At the r2SCAN+rVV10 level, Ba2IrBiN [P4/mmm] shows a DOS at E_F with SOC of 0.26 per eV per atom.

At the r2SCAN+U level, Ni3Fe2V(PO4)6 [R3] shows a PDOS(E_F) of nickel 3d orbitals per eV per atom of Ni of 0.42, a PDOS(E_F) of iron 3d orbitals per eV per atom of Fe of 0.021, a PDOS(E_F) of vanadium 3d orbitals per eV per atom of V of 0.020, a PDOS(E_F) of phosphorus 3p orbitals per eV per atom of P of 0.006 and a PDOS(E_F) of oxygen 2p orbitals per eV per atom of O of 0.21.

At the DFT-PBEsol level, TiCu3S4 [P-43m] shows an intrinsic resistivity at 300 K of 132.7 μΩ·cm.

At the DFT-HSE06 level, BaS [P63/mmc] shows a theoretical band-gap energy of 2.88 eV. In the lab, BaS (NaCl structure, Fm-3m) shows a band gap of 3.81 eV (2 K, indirect, X-Gamma).